Computed values

RhSrAsO6 (P312)
functional: r2SCAN + SOC
magnetocrystalline anisotropy energy per unit volume: -5.69 MJ/m³